With SevenNet-0 (machine-learned potential), we obtain for BeNiO2 (space group P3m1) a unit cell volume (4 atoms) of 36.97 Å³. Calculations on 3R-CuInO2 with DFT-r2SCAN yield a conventional cell volume (hexagonal axes) of 164.0 Å³ and a number of atoms in the cell of 12. Calculations on MgBiO3 (space group R-3) with MACE-MPA-0 (machine-learned potential) yield a conventional cell volume (hexagonal axes, 30 atoms) of 417.8 Å³. Calculations on Li2ScRhO4 (space group P2/m) with optB88-vdW yield a cell volume V (Z = 1) of 78.65 Å³.